DFT results

We ran r2SCAN on Ba₂NpZrO₆ (C2/m, No. 12) and found that its effective mass of holes in the a direction is 8.4 m₀ and its b-axis hole mass mh,b is 8.6 m₀.
When CsLi₂Sb (Fm3̄m, No. 225) is calculated with HSE12 (remark: without LO-TO splitting), the highest-frequency Γ mode without LO–TO splitting is 191 cm-1.
We ran r2SCAN on NbRh₂Pt (P4/mmm, No. 123) and found that its Im ε_inter at ħω = 3 eV is 40 and its Im ε_inter at ħω = 5 eV is 8.0.
When ZnBe₃O₄ (I4̄2m, No. 121) is calculated with r2SCAN (remark: signs depend on the cell's orientation), the r41 Pockels coefficient is -0.89 pm/V and the r63 Pockels coefficient is -0.85 pm/V.
When NaBa₂CeS₄ (P2/m, No. 10) is calculated with r2SCAN+rVV10, the Ce atomic magnetic moment μ(Ce) is 1.00 μB.
When TlErGeBr6 (P312) is calculated with r2SCAN+rVV10 shifted to the HSE06 gap, the zero-frequency electronic refractive index is 2.07, the optical permittivity ε_opt is 4.29, the refractive index at 589 nm is 2.16, the double refraction at long wavelengths is 0.030, the double refraction for 589 nm light is 0.038 and the Abbe value is 16.
We ran LDA on the scheelite-type BaWO₄(001) surface (I4₁/a, No. 88) (9.4 Å slab) (remark: doubtful: it includes the strain energy of another functional's geometry) and found that its surface energy γ is 0.52 J/m2.
When SrTiTeO₆ (P312, No. 149) (T = 300 K) is calculated with r2SCAN, the lattice thermal conductivity along the a axis is 6.9 W m-1 K-1, the κL,b is 6.9 W m-1 K-1 and the phonon thermal conductivity parallel to c is 4.0 W m-1 K-1.
When Ba₂CaCr₂F₁₄ (P2/c, No. 13) is calculated with r2SCAN+U, the Cr atomic magnetic moment μ(Cr) is 1.58 μB.
When TlAs₄F₁₃ (I4̄, No. 82) is calculated with r2SCAN, the average atomic basin volume of thallium from Bader analysis is 30.9 Å^3, the average atomic basin volume of arsenic from Bader analysis is 14.7 Å^3 and the average atomic basin volume of fluorine from Bader analysis is 15.2 Å^3.
We ran r2SCAN+rVV10 on I41/amd SrCu2O2(100) on 4H SiC(11-20) and found that its work of interfacial separation is 2.63 J/m2, its minimum distance across the interface d_min is 1.69 Å and its interface dipole barrier is -2.71 eV.
When hexagonal hafnium (101̄1) on top of orthorhombic bismuth indate (100), lattice match 2 is calculated with r2SCAN+rVV10 (remark: this method failed a lab check: work of separation), the work of interfacial separation is 4.62 J/m2.
We ran r2SCAN+rVV10 on TmOI (P4/nmm) (at 600 K) and found that its lattice thermal conductivity along the a axis is 4.1 W m-1 K-1, its κL,b is 4.1 W m-1 K-1 and its phonon thermal conductivity parallel to c is 0.36 W m-1 K-1.
We ran r2SCAN+rVV10 on Mg₂AlO₂(BO₃) (Pbam, No. 55) and found that its ρ is 3.47 g/cm3, its ΔE vs. competing phases is -3 meV/atom and its cohesive energy per atom is 6.17 eV per atom.
We ran HSE06 on BaLa5S8 (I-4) (remark: without LO-TO splitting) and found that its highest-frequency Γ mode without LO–TO splitting is 273 cm-1.
We ran HSE06 on CdMnCl6 (R-3m) and found that its theoretical bandgap is 2.18 eV.
When Zn₂Sn₃Te₅ (R3m, No. 160) (temperature: 300) is calculated with r2SCAN+rVV10, the κL along c at 300 K (r2SCAN-BTE) is 0.90 W m-1 K-1.
We ran r2SCAN on Cs₂Ga₃ (I4/mmm, No. 139) and found that its E_hull is 1 meV/atom, its cohesive energy per atom is 2.20 eV per atom and its ρ is 4.92 g/cm3.
When the F_Te defect in ordered Mg₀.₅Cd₀.₅Te (R3m, No. 160) (Wyckoff position 3a at (0, 0, 0.37), chemical potentials most favourable to the defect) is calculated with r2SCAN+rVV10 with HSE06 band edges, the formation energy at the VBM for charge state +1 is 0.74 eV and the formation energy at the VBM for charge state -1 is 3.74 eV.
When Ba2Mg6Ga3 (P-62m) is calculated with r2SCAN, the atomic volume is 27.6 Å3/atom.
When CuCoO₃ (R3̄, No. 148) is calculated with r2SCAN+U, the maximum phonon frequency is 640 cm-1, the average phonon wavenumber is 419 cm-1, the Debye temperature from the mean phonon frequency is 804 K, the widest gap in the phonon density of states is 28 cm-1, the ZPE is 78.0 meV/atom and the cv at 298 K is 0.518 J g⁻¹ K⁻¹.
When the (10-1) surface of CrCo3P4 (Pm) (ending in P over CrCoP and, on the other side, ending in P over P and 2 Co) is calculated with r2SCAN, the surface energy averaged over both terminations is 1.44 J/m2 and the mean surface stress (fxx + fyy)/2 (tension positive) is 2.5 N/m.
When the Vac_Mg⁰ defect in Sc₂Mg₂Cu₂AuZn (P4̄m2, No. 115) (Mg-rich growth conditions) is calculated with r2SCAN (remark: ends as Zn on Mg's site beside a vacancy of Zn), the energy of formation with atoms fixed at their unrelaxed positions is 2.29 eV and the change in total magnetic moment is 0.0 μB.
We ran r2SCAN, against HSE06's band edges on the Feᵢ defect in Cu₂BeSnSe₄ (I4̄, No. 82) and found that its donor level below the CBM is 0.05 eV, its acceptor level above the VBM is 1.14 eV and its depth of the defect's deepest level from the nearer band edge is 0.35 eV.
We ran MACE-MPA-0 (machine-learned potential) on BaPdNiGa (R3m, No. 160) and found that its atomic volume is 23.1 Å3/atom.
When CsBe₂GaF₈ (R3̄m, No. 166) is calculated with r2SCAN, the atomic volume is 15.7 Å3/atom.
We ran r2SCAN on Y₃AgN (Imma, No. 74) and found that its rigidity modulus is 46 GPa and its Young's modulus (Y) is 117 GPa.
When cubic cesium fluoride (100) on top of cubic germanium telluride (100) is calculated with r2SCAN+rVV10, the work of interfacial separation is 0.256 J/m2, the minimum distance across the interface d_min is 3.91 Å and the interface dipole barrier is -0.261 eV.
We ran r2SCAN+rVV10 on RbTiSeS₂ (P1̄, No. 2) and found that its 4p-projected electron count per Rb site in the occupied bands is 6.0, its centroid of the occupied Rb 4p PDOS (E_VBM = 0) is -10.53 eV, its 3d-projected electron count per Ti site in the occupied bands is 2.6, its 4p-projected electron count per Se site in the occupied bands is 4.5, its centroid of the occupied Se 4p PDOS (E_VBM = 0) is -2.21 eV and its 3p-projected electron count per S site in the occupied bands is 4.7.
We ran r2SCAN+D3 on CoGa₃ (P4₂/mnm, No. 136) and found that its net magnetization is 0.00 μB/atom.
When CmH₂Br (R3̄m, No. 166) is calculated with r2SCAN+rVV10, the monolayer electron affinity χ is 3.83 eV, the single-layer thickness (outermost atoms, center to center) is 7.22 Å, the monolayer strain on release from the crystal is 0.0 %, the d_interlayer (bulk) is 10.36 Å and the closest interlayer contact distance is 3.85 Å.
We ran r2SCAN on BaUO4 (Pbcm) and found that its phonon free energy at 50 K is 52 meV/atom, its phonon free energy at 100 K is 49 meV/atom, its phonon free energy at 200 K is 35 meV/atom, its phonon free energy at 298 K is 12 meV/atom, its phonon free energy at 600 K is -96 meV/atom and its phonon free energy at 1000 K is -297 meV/atom.